Computed values

Within DFT (r2SCAN), Fe in an interstitial position (Fe_i) in monoclinic strontium aluminate is found to have a binding energy Eb of one inserted Fe atom of -4.42 eV, a partial atomic volume of a single added Fe atom of 10.9 Å^3 and a net cell magnetic moment change ΔM for one added Fe atom of 2 μB.